DFT results

r2SCAN run on Ca5AgZn2 (I4/mcm) finished: bare intraband plasma frequency ħω_p = 3.12 eV, minimum principal-axis bare plasma energy ħω_p,min = 2.93 eV, position of the lowest plasmon resonance = 10.27 eV, LSPR quality factor −ε′/ε″ (λ = 633 nm) = 1.5, solar absorptivity of the opaque material = 25 %, luminous transmittance of a 10 nm thick film = 49 %
r2SCAN run on trigonal SrSnTeO6 (P-31c) finished: electron density-of-states effective mass = 0.45 m_e, effective density of states at the conduction band edge at 300 K = 7.4e+18 cm⁻³, CB1–CB2 separation = 0.74 eV, mh = 6.1 m_e, valence-band density-of-states effective mass = 9.5 m_e, effective density of states in the valence band at 300 K = 7.3e+20 cm⁻³
r2SCAN run on tetragonal Li2HfTiRh2Ge2 (P-4m2) finished: mh* (ab plane) = 0.78 m_e, c-axis hole effective mass = 1.8 m_e
PBEsol run on orthorhombic MgZrO3 (Pnma) finished: cell volume per atom = 11.4 Å3/atom
r2SCAN run on La2SnF8 (C2/m) finished: energy above the hull (EAH) = 64 meV atom⁻¹, cohesive energy = 5.52 eV/atom, mass per unit volume = 5.79 g/cc, energy of formation including the spin-orbit interaction = -3.868 eV/atom
r2SCAN run on hexagonal LaMnNi3Al (P-6m2) finished: nearest-neighbour bond length d(Ni–Al) = 2.46 angstrom, nearest-neighbour bond length d(Mn–Ni) = 2.47 angstrom, nearest-neighbour bond length d(La–Al) = 3.06 angstrom
r2SCAN run on monoclinic Sr2YTaO6 (C2/m) finished: electric field gradient Vzz at Ta = -3.69 ×10²¹ V/m², electric field gradient asymmetry η at the tantalum nucleus = 0.66, magnitude of the Ta quadrupole coupling constant = 283 MHz, highest nuclear quadrupole resonance frequency of tantalum = 57.9 MHz
r2SCAN+rVV10 with HSE06 band edges run on AgLaOS(001)/BaMoO4(001) stack finished: ΔEv (AgLaOS relative to BaMoO4) = 3.69 eV, ΔEc (AgLaOS relative to BaMoO4) = 0.56 eV
PBEsol run on monoclinic Ca2Sn3O8 (C2/m), uniaxial ε_[010] = +2%, ε⊥ = 0 finished: softest optical mode frequency at q = 0 (negative if unstable) = 116.6 cm-1, average electronic part of the relative permittivity = 3.787, directionally averaged long-wavelength refractive index = 1.946
r2SCAN run on orthorhombic La2TiVN5 (Cmc21) finished: modulus of rigidity = 63.2 GPa, modulus of elasticity = 165 GPa, Poisson's ratio = 0.31, mass per unit volume = 6.04 g/cc, bulk modulus = 139 GPa, Ranganathan–Ostoja-Starzewski anisotropy index = 0.79
r2SCAN run on orthorhombic Ca3Rh4Sb4 (Immm), 121Sb Mössbauer parameters finished: average isomer shift relative to InSb = 1.53 mm/s
r2SCAN run on tetragonal Sc4Ir3Al16 (P4/mmm) finished: abs. cross section per particle volume (small sphere in water, 400–700 nm) = 13 μm²/μm³, abs. cross section per particle volume (small sphere in water, 700–1350 nm) = 3.9 μm²/μm³
LDA run on tetragonal RhCuAl2 (P4/mmm) finished: cell volume per atom = 12.7 Å3/atom
r2SCAN+U run on NaNi2RuO6 (R3) finished: site-projected magnetic moment of Ru = 1.48 Bohr magnetons
HSE06 run on tetragonal ZnIn2SiN4 (I-42m) finished: theoretical Eg = 2.12 eV
r2SCAN run on monoclinic Cu2AuZn2 (C2/m) finished: bare intraband plasma frequency ħω_p = 8.43 eV, minimum principal-axis bare plasma energy ħω_p,min = 7.36 eV, LSPR quality factor −ε′/ε″ (λ = 633 nm) = 3.2, solar absorptivity of the opaque material = 20 %, luminous transmittance of a 10 nm thick film = 45 %, hyperbolic bandwidth = 0.00 eV